Computed values

With r2SCAN, we obtain for La(HCO2)3 (space group No. 160) a rms displacement at 298 K (La, c) of 0.077 Å, a rms displacement at 298 K (La, perpendicular to c) of 0.083 Å, a rms displacement at 298 K (H, c) of 0.128 Å, a rms displacement at 298 K (H, perpendicular to c) of 0.256 Å, a rms displacement at 298 K (C, c) of 0.098 Å and a rms displacement at 298 K (C, perpendicular to c) of 0.127 Å.

Calculations on Ag2BeSnSe4 (space group No. 121) with r²SCAN+rVV10 yield a rms displacement at 298 K (Ag, c) of 0.153 Å, a rms displacement at 298 K (Ag, perpendicular to c) of 0.211 Å, a rms displacement at 298 K (Be, c) of 0.132 Å, a rms displacement at 298 K (Be, perpendicular to c) of 0.119 Å, a rms displacement at 298 K (Sn, c) of 0.119 Å and a rms displacement at 298 K (Sn, perpendicular to c) of 0.106 Å.

Calculations on Cs2Al2Sb2O7 (space group P-3m1) with r2SCAN yield a rms displacement at 298 K (O, c) of 0.139 Å and a rms displacement at 298 K (O, perpendicular to c) of 0.112 Å.

With r2SCAN, we obtain for Ba2Bi2O5 (space group No. 14) a rms displacement at 298 K (O, a) of 0.119 Å, a rms displacement at 298 K (O, b) of 0.122 Å and a rms displacement at 298 K (O, c) of 0.136 Å.

Calculations on WMoTe4 (space group P-6m2) with r²SCAN+rVV10 yield a rms displacement at 298 K (W, c) of 0.069 Å, a rms displacement at 298 K (W, perpendicular to c) of 0.079 Å, a rms displacement at 298 K (Mo, c) of 0.071 Å, a rms displacement at 298 K (Mo, perpendicular to c) of 0.077 Å, a rms displacement at 298 K (Te, c) of 0.076 Å and a rms displacement at 298 K (Te, perpendicular to c) of 0.082 Å.

With r2SCAN, we obtain for Ba3Si2B6O16 (space group No. 2) a rms displacement at 298 K (Ba, a) of 0.085 Å, a rms displacement at 298 K (Ba, b) of 0.085 Å, a rms displacement at 298 K (Ba, c) of 0.081 Å, a rms displacement at 298 K (Si, a) of 0.060 Å, a rms displacement at 298 K (Si, b) of 0.074 Å and a rms displacement at 298 K (Si, c) of 0.063 Å.

Calculations on LaGeS3 (space group No. 14) with r2SCAN yield a rms displacement at 298 K (La, a) of 0.107 Å, a rms displacement at 298 K (La, b) of 0.095 Å, a rms displacement at 298 K (La, c) of 0.104 Å, a rms displacement at 298 K (Ge, a) of 0.098 Å, a rms displacement at 298 K (Ge, b) of 0.097 Å and a rms displacement at 298 K (Ge, c) of 0.103 Å.

Calculations on Tm(OH)2Cl (space group Pnma) with r²SCAN+rVV10 yield a rms displacement at 298 K (Tm, a) of 0.090 Å, a rms displacement at 298 K (Tm, b) of 0.063 Å, a rms displacement at 298 K (Tm, c) of 0.071 Å, a rms displacement at 298 K (O, a) of 0.088 Å, a rms displacement at 298 K (O, b) of 0.085 Å and a rms displacement at 298 K (O, c) of 0.081 Å.

With r2SCAN, we obtain for LaAuOS (space group No. 67) a rms displacement at 298 K (La, a) of 0.076 Å, a rms displacement at 298 K (La, b) of 0.076 Å, a rms displacement at 298 K (La, c) of 0.083 Å, a rms displacement at 298 K (Au, a) of 0.103 Å, a rms displacement at 298 K (Au, b) of 0.108 Å and a rms displacement at 298 K (Au, c) of 0.108 Å.

With r2SCAN, we obtain for Sr2CuO2Cl (space group No. 166) a rms displacement at 298 K (Sr, c) of 0.118 Å, a rms displacement at 298 K (Sr, perpendicular to c) of 0.096 Å, a rms displacement at 298 K (Cu, c) of 0.098 Å, a rms displacement at 298 K (Cu, perpendicular to c) of 0.120 Å, a rms displacement at 298 K (O, c) of 0.103 Å and a rms displacement at 298 K (O, perpendicular to c) of 0.111 Å.

Calculations on FeB4O7 (space group No. 11) with r²SCAN+U yield a rms displacement at 298 K (O, a) of 0.062 Å, a rms displacement at 298 K (O, b) of 0.060 Å and a rms displacement at 298 K (O, c) of 0.062 Å.

With r²SCAN+rVV10, we obtain for Mg2Cd2TeSe3 (space group No. 5) a rms displacement at 298 K (Te, a) of 0.127 Å, a rms displacement at 298 K (Te, b) of 0.124 Å, a rms displacement at 298 K (Te, c) of 0.125 Å, a rms displacement at 298 K (Se, a) of 0.120 Å, a rms displacement at 298 K (Se, b) of 0.123 Å and a rms displacement at 298 K (Se, c) of 0.123 Å.

With r2SCAN, we obtain for Ti2CN (space group P4/mmm) a rms displacement at 298 K (Ti, c) of 0.053 Å, a rms displacement at 298 K (Ti, perpendicular to c) of 0.055 Å, a rms displacement at 298 K (C, c) of 0.056 Å, a rms displacement at 298 K (C, perpendicular to c) of 0.057 Å, a rms displacement at 298 K (N, c) of 0.056 Å and a rms displacement at 298 K (N, perpendicular to c) of 0.059 Å.

Calculations on Tl2Au2P2Se6 (space group C2/m) with r²SCAN+rVV10 yield a rms displacement at 298 K (Tl, a) of 0.202 Å, a rms displacement at 298 K (Tl, b) of 0.231 Å, a rms displacement at 298 K (Tl, c) of 0.190 Å, a rms displacement at 298 K (Au, a) of 0.156 Å, a rms displacement at 298 K (Au, b) of 0.163 Å and a rms displacement at 298 K (Au, c) of 0.126 Å.

With r²SCAN+rVV10, we obtain for Ba2Ca2BiPO (space group I4mm) a rms displacement at 298 K (Ba, c) of 0.119 Å, a rms displacement at 298 K (Ba, perpendicular to c) of 0.107 Å, a rms displacement at 298 K (Ca, c) of 0.105 Å, a rms displacement at 298 K (Ca, perpendicular to c) of 0.093 Å, a rms displacement at 298 K (Bi, c) of 0.093 Å and a rms displacement at 298 K (Bi, perpendicular to c) of 0.091 Å.

Calculations on NaMg2(SO3)2(OH)·H2O (space group No. 2) with r²SCAN+rVV10 yield a rms displacement at 298 K (H, a) of 0.151 Å, a rms displacement at 298 K (H, b) of 0.152 Å, a rms displacement at 298 K (H, c) of 0.170 Å, a rms displacement at 298 K (S, a) of 0.089 Å, a rms displacement at 298 K (S, b) of 0.091 Å and a rms displacement at 298 K (S, c) of 0.095 Å.